Computed values

formula & symmetry & method & result \\
\hline
Pd7InAs2 & I4/mmm, no. 139 & r2SCAN & plasma frequency 4.24 eV; rms Fermi velocity 5.36 ×10⁵ m/s; resistivity times mean free path 17.6 ×10⁻¹⁶ Ω m²; lowest plasma frequency 4.18 eV; highest plasma frequency 4.36 eV; resistivity times mean free path along best axis 17.5 ×10⁻¹⁶ Ω m² \\
Cr2AsTe6 & P-31m & r2SCAN+rVV10 & plasma frequency 2.60 eV; rms Fermi velocity 4.23 ×10⁵ m/s; resistivity times mean free path 32.6 ×10⁻¹⁶ Ω m²; lowest plasma frequency 2.46 eV; highest plasma frequency 2.85 eV; resistivity times mean free path along best axis 27.6 ×10⁻¹⁶ Ω m² \\
Hf2ZrPd9 & P4/mmm & r2SCAN & plasma frequency 2.31 eV; rms Fermi velocity 3.99 ×10⁵ m/s; resistivity times mean free path 48.9 ×10⁻¹⁶ Ω m²; lowest plasma frequency 1.77 eV; highest plasma frequency 2.54 eV; resistivity times mean free path along best axis 44.8 ×10⁻¹⁶ Ω m² \\
CaYAu3 & Cmcm, no. 63 & r2SCAN & plasma frequency 4.11 eV; rms Fermi velocity 4.96 ×10⁵ m/s; resistivity times mean free path 15.9 ×10⁻¹⁶ Ω m²; lowest plasma frequency 3.63 eV; highest plasma frequency 4.56 eV; resistivity times mean free path along best axis 12.8 ×10⁻¹⁶ Ω m² \\
HfMoCr & Imma, no. 74 & r2SCAN & plasma frequency 2.80 eV; rms Fermi velocity 2.99 ×10⁵ m/s; resistivity times mean free path 21.0 ×10⁻¹⁶ Ω m²; lowest plasma frequency 2.22 eV; highest plasma frequency 3.21 eV; resistivity times mean free path along best axis 17.4 ×10⁻¹⁶ Ω m² \\
Y6In2N & Fm-3m, no. 225 & r2SCAN & plasma frequency 2.45 eV; rms Fermi velocity 2.64 ×10⁵ m/s; resistivity times mean free path 23.8 ×10⁻¹⁶ Ω m²; spin polarisation of current 2 % \\
CaThGa3 & Cmcm & r2SCAN & plasma frequency 2.57 eV; rms Fermi velocity 3.73 ×10⁵ m/s; resistivity times mean free path 29.9 ×10⁻¹⁶ Ω m²; lowest plasma frequency 1.34 eV; highest plasma frequency 3.18 eV; resistivity times mean free path along best axis 19.7 ×10⁻¹⁶ Ω m² \\
Ca3ScMg4 & P4/mmm, no. 123 & r2SCAN & plasma frequency 4.44 eV; rms Fermi velocity 5.40 ×10⁵ m/s; resistivity times mean free path 14.3 ×10⁻¹⁶ Ω m²; lowest plasma frequency 4.28 eV; highest plasma frequency 4.52 eV; resistivity times mean free path along best axis 14.0 ×10⁻¹⁶ Ω m² \\
Mg8PdIn2 & I4/mmm, no. 139 & r2SCAN & plasma frequency 5.26 eV; rms Fermi velocity 8.73 ×10⁵ m/s; resistivity times mean free path 16.5 ×10⁻¹⁶ Ω m²; lowest plasma frequency 4.21 eV; highest plasma frequency 5.71 eV; resistivity times mean free path along best axis 14.2 ×10⁻¹⁶ Ω m² \\
Y2ZrAlN & P4/mmm, no. 123 & r2SCAN & plasma frequency 3.96 eV; rms Fermi velocity 4.77 ×10⁵ m/s; resistivity times mean free path 15.2 ×10⁻¹⁶ Ω m²; lowest plasma frequency 3.80 eV; highest plasma frequency 4.04 eV; resistivity times mean free path along best axis 14.4 ×10⁻¹⁶ Ω m² \\
InSn2Te4 & I-42d & r2SCAN+rVV10 & plasma frequency 2.51 eV; rms Fermi velocity 5.36 ×10⁵ m/s; resistivity times mean free path 43.6 ×10⁻¹⁶ Ω m²; lowest plasma frequency 2.27 eV; highest plasma frequency 2.62 eV; resistivity times mean free path along best axis 41.6 ×10⁻¹⁶ Ω m² \\
Ca2Au3Sn & Pmm2, no. 25 & r2SCAN & plasma frequency 4.90 eV; rms Fermi velocity 7.49 ×10⁵ m/s; resistivity times mean free path 16.5 ×10⁻¹⁶ Ω m²; lowest plasma frequency 4.60 eV; highest plasma frequency 5.44 eV; resistivity times mean free path along best axis 15.2 ×10⁻¹⁶ Ω m² \\
SrNi2Pt & R-3m & r2SCAN & plasma frequency 3.60 eV; rms Fermi velocity 3.86 ×10⁵ m/s; resistivity times mean free path 15.9 ×10⁻¹⁶ Ω m²; lowest plasma frequency 1.95 eV; highest plasma frequency 4.19 eV; resistivity times mean free path along best axis 11.4 ×10⁻¹⁶ Ω m² \\
Ti2Ni2Ir2ZnAl & P-4m2, no. 115 & r2SCAN & plasma frequency 3.88 eV; rms Fermi velocity 4.06 ×10⁵ m/s; resistivity times mean free path 14.0 ×10⁻¹⁶ Ω m²; lowest plasma frequency 1.63 eV; highest plasma frequency 6.32 eV; resistivity times mean free path along best axis 5.46 ×10⁻¹⁶ Ω m² \\
Zr2Nb3Ge4 & P21/c & r2SCAN & plasma frequency 3.18 eV; rms Fermi velocity 4.48 ×10⁵ m/s; resistivity times mean free path 22.8 ×10⁻¹⁶ Ω m²; lowest plasma frequency 2.98 eV; highest plasma frequency 3.44 eV; resistivity times mean free path along best axis 20.1 ×10⁻¹⁶ Ω m² \\
MgCu2Si & Cmcm, no. 63 & r2SCAN & plasma frequency 5.87 eV; rms Fermi velocity 7.46 ×10⁵ m/s; resistivity times mean free path 11.6 ×10⁻¹⁶ Ω m²; lowest plasma frequency 5.38 eV; highest plasma frequency 6.45 eV; resistivity times mean free path along best axis 10.7 ×10⁻¹⁶ Ω m² \\
Ti2Ga & P63/mmc, no. 194 & r2SCAN & plasma frequency 2.36 eV; rms Fermi velocity 2.22 ×10⁵ m/s; resistivity times mean free path 21.7 ×10⁻¹⁶ Ω m²; lowest plasma frequency 1.77 eV; highest plasma frequency 3.22 eV; resistivity times mean free path along best axis 12.6 ×10⁻¹⁶ Ω m² \\
V2CuGa & Pmmm, no. 47 & r2SCAN & plasma frequency 3.71 eV; rms Fermi velocity 3.94 ×10⁵ m/s; resistivity times mean free path 14.9 ×10⁻¹⁶ Ω m²; lowest plasma frequency 2.97 eV; highest plasma frequency 4.13 eV; resistivity times mean free path along best axis 12.6 ×10⁻¹⁶ Ω m² \\
Ni2IrZn6 & P-3m1, no. 164 & r2SCAN & plasma frequency 5.20 eV; rms Fermi velocity 5.40 ×10⁵ m/s; resistivity times mean free path 11.2 ×10⁻¹⁶ Ω m²; lowest plasma frequency 4.33 eV; highest plasma frequency 5.59 eV; resistivity times mean free path along best axis 9.86 ×10⁻¹⁶ Ω m² \\
Ti5RhIr6 & Immm & r2SCAN & plasma frequency 2.69 eV; rms Fermi velocity 2.93 ×10⁵ m/s; resistivity times mean free path 23.2 ×10⁻¹⁶ Ω m²; lowest plasma frequency 2.13 eV; highest plasma frequency 3.12 eV; resistivity times mean free path along best axis 17.2 ×10⁻¹⁶ Ω m² \\
LaAg4ZnAl2 & R-3m, no. 166 & r2SCAN & plasma frequency 5.12 eV; rms Fermi velocity 6.75 ×10⁵ m/s; resistivity times mean free path 14.0 ×10⁻¹⁶ Ω m²; lowest plasma frequency 3.52 eV; highest plasma frequency 5.76 eV; resistivity times mean free path along best axis 11.5 ×10⁻¹⁶ Ω m² \\
Cu3SbSe4 & I-42m, no. 121 & r2SCAN & plasma frequency 1.78 eV; rms Fermi velocity 3.37 ×10⁵ m/s; resistivity times mean free path 54.7 ×10⁻¹⁶ Ω m²; lowest plasma frequency 1.49 eV; highest plasma frequency 1.91 eV; resistivity times mean free path along best axis 48.5 ×10⁻¹⁶ Ω m² \\
PtRhTe4 & P2/m, no. 10 & r2SCAN+rVV10 & plasma frequency 4.36 eV; rms Fermi velocity 8.19 ×10⁵ m/s; resistivity times mean free path 22.9 ×10⁻¹⁶ Ω m²; lowest plasma frequency 3.50 eV; highest plasma frequency 4.81 eV; resistivity times mean free path along best axis 19.2 ×10⁻¹⁶ Ω m² \\
Sc2MnZn3 & P63/mmc & r2SCAN & plasma frequency 3.97 eV; rms Fermi velocity 3.85 ×10⁵ m/s; resistivity times mean free path 12.9 ×10⁻¹⁶ Ω m²; lowest plasma frequency 3.09 eV; highest plasma frequency 4.34 eV; resistivity times mean free path along best axis 10.9 ×10⁻¹⁶ Ω m² \\
Zr2Ti4Cu3N3 & C2/c & r2SCAN & plasma frequency 3.10 eV; rms Fermi velocity 2.78 ×10⁵ m/s; resistivity times mean free path 15.1 ×10⁻¹⁶ Ω m²; lowest plasma frequency 2.07 eV; highest plasma frequency 3.66 eV; resistivity times mean free path along best axis 11.2 ×10⁻¹⁶ Ω m² \\
Y6NiZn5 & Cmmm & r2SCAN & plasma frequency 3.29 eV; rms Fermi velocity 3.54 ×10⁵ m/s; resistivity times mean free path 17.2 ×10⁻¹⁶ Ω m²; lowest plasma frequency 3.01 eV; highest plasma frequency 3.73 eV; resistivity times mean free path along best axis 14.0 ×10⁻¹⁶ Ω m² \\
Hf4AlGe7 & I-4m2, no. 119 & r2SCAN & plasma frequency 2.77 eV; rms Fermi velocity 5.53 ×10⁵ m/s; resistivity times mean free path 38.0 ×10⁻¹⁶ Ω m²; lowest plasma frequency 1.85 eV; highest plasma frequency 3.13 eV; resistivity times mean free path along best axis 30.1 ×10⁻¹⁶ Ω m² \\
SrScGa4 & P6/mmm & r2SCAN & plasma frequency 3.47 eV; rms Fermi velocity 5.90 ×10⁵ m/s; resistivity times mean free path 25.7 ×10⁻¹⁶ Ω m²; lowest plasma frequency 1.46 eV; highest plasma frequency 4.13 eV; resistivity times mean free path along best axis 18.6 ×10⁻¹⁶ Ω m² \\
Y6ZnTe5 & C2/m & r2SCAN+rVV10 & plasma frequency 3.20 eV; rms Fermi velocity 5.57 ×10⁵ m/s; resistivity times mean free path 27.2 ×10⁻¹⁶ Ω m²; lowest plasma frequency 3.05 eV; highest plasma frequency 3.35 eV; resistivity times mean free path along best axis 24.6 ×10⁻¹⁶ Ω m² \\
Y4Ga2O & I4/mmm, no. 139 & r2SCAN & plasma frequency 1.61 eV; rms Fermi velocity 3.15 ×10⁵ m/s; resistivity times mean free path 66.7 ×10⁻¹⁶ Ω m²; lowest plasma frequency 1.45 eV; highest plasma frequency 1.89 eV; resistivity times mean free path along best axis 54.2 ×10⁻¹⁶ Ω m² \\
Ti2Nb8Mo & C2/m & r2SCAN & plasma frequency 4.53 eV; rms Fermi velocity 3.35 ×10⁵ m/s; resistivity times mean free path 9.04 ×10⁻¹⁶ Ω m²; lowest plasma frequency 4.36 eV; highest plasma frequency 4.71 eV; resistivity times mean free path along best axis 8.78 ×10⁻¹⁶ Ω m² \\
YPt6Ga4 & P-6m2, no. 187 & r2SCAN & plasma frequency 3.62 eV; rms Fermi velocity 4.32 ×10⁵ m/s; resistivity times mean free path 17.8 ×10⁻¹⁶ Ω m²; lowest plasma frequency 3.44 eV; highest plasma frequency 3.95 eV; resistivity times mean free path along best axis 14.9 ×10⁻¹⁶ Ω m² \\